Simulation summary

Crystal & Symmetry & Theory & Real part of the relative permittivity at 633 nm & Imaginary part of the relative permittivity at 633 nm \\
\hline
MgPt$_2$Au & No. 139 & r²SCAN & -7.2 & 16 \\
Ba$_2$CaAg$_2$ & No. 127 & r²SCAN & -7.5 & 7.6 \\
LaYPTe & R3m & r2SCAN+rVV10 & 6.1 & 6.4 \\
infinite-layer LaNiO$_2$ & - & r2SCAN+U & 5.2 & 2.0 \\
Ho6FeBi2 & P-62m & r2SCAN+rVV10 & 4.1 & 13 \\
Sr$_2$Au$_2$In$_3$ & No. 12 & r²SCAN & -9.8 & 15 \\
Y$_3$Pd$_8$In & No. 160 & r²SCAN & -1.2 & 24 \\
IrPd$_3$Ge$_2$ & No. 72 & r²SCAN & 8.2 & 29 \\